{"formula": "CoGe2SrZn", "sg": "I-4m2, #119", "xc": "r2SCAN meta-GGA", "volume of the unit cell [Å³]": 189.4, "number of formula units Z": 2}
{"formula": "KNa2CrF6", "sg": "Fm-3m", "xc": "r²SCAN+U", "unit cell volume (Z = 4) [Å³]": 643.6}
{"formula": "Ba2O4Ta", "sg": "I4/mmm, #139", "xc": "HSE12s", "conventional cell volume [Å³]": 220.4, "number of atoms in the cell": 14, "volume per atom [Å³]": 15.74}
{"formula": "Li5AsSe", "sg": "P4/mmm", "xc": "r2SCAN meta-GGA", "volume of the unit cell (Z = 1) [Å³]": 111.5}
{"formula": "Al2HfNi9", "sg": "P4/mmm, #123", "xc": "r2SCAN meta-GGA", "unit cell volume [Å³]": 138.0, "number of atoms in the cell": 12, "volume per atom [Å³]": 11.50}
{"formula": "AgP2VS6", "sg": "P2/c", "xc": "rVV10", "remark": "not the ground state", "volume of the unit cell (Z = 2) [Å³]": 415.5}
{"formula": "β-W", "xc": "DFT (PBEsol)", "conventional cell volume (8 atoms) [Å³]": 127.4, "volume per atom [Å³]": 15.93}
{"formula": "CsF14NO2W2", "sg": "P-1, #2", "xc": "r²SCAN+rVV10", "volume of the conventional unit cell [Å³]": 286.8, "number of formula units Z": 1}
{"formula": "MgSe2Zn", "sg": "P-4m2, #115", "xc": "DFT (PBEsol)", "volume of the conventional unit cell [Å³]": 96.85, "number of formula units Z": 1}
{"formula": "Hf5SSe5Te4", "sg": "P3m1, #156", "xc": "rev-vdW-DF2", "cell volume V [Å³]": 397.0, "number of atoms in the cell": 15}
{"formula": "PdW4", "sg": "Fmmm, #69", "xc": "DFT (PBEsol)", "volume of the unit cell [Å³]": 308.9, "number of formula units Z": 4, "volume per atom [Å³]": 15.45}
{"formula": "HfO6Sr2Zr", "sg": "Amm2, #38", "xc": "SevenNet-l3i5 (machine-learned potential)", "cell volume V [Å³]": 290.9, "number of formula units Z": 2}
{"formula": "AlO6Sc3", "sg": "R3, #146", "xc": "rigid-ion Morse (force field)", "volume of the unit cell (hexagonal axes) [Å³]": 326.9, "number of atoms in the cell": 30, "volume per atom [Å³]": 10.90}
{"formula": "CrO4V", "sg": "Cmmm, #65", "xc": "r2SCAN meta-GGA", "conventional cell volume (12 atoms) [Å³]": 115.1}
{"formula": "F5MgV", "sg": "C2/c, #15", "xc": "DFT (PBEsol)", "conventional cell volume (Z = 4) [Å³]": 344.5, "volume per atom [Å³]": 12.30}
{"formula": "Ga8Ir3Lu3", "sg": "Immm, #71", "xc": "r2SCAN meta-GGA", "volume of the unit cell (Z = 2) [Å³]": 487.8, "volume per atom [Å³]": 17.42}